r²SCAN predicts that antiperovskite SrPt3P has a distance to the convex hull of 0.0 meV per atom, a cohesive energy of 5.38 eV/atom, a total DOS at the Fermi energy of 0.44 per eV per atom, a band-structure Sommerfeld coefficient γ_band of 5.20 mJ/(mol K²), a calculated density of 12.68 g/cm³ and a formation energy per atom including spin-orbit coupling of -0.892 eV/atom. In experiments on SrPt3P (P4/nmm), the Sommerfeld coefficient is 12.7 mJ/(mol K²) (polycrystal, specific heat).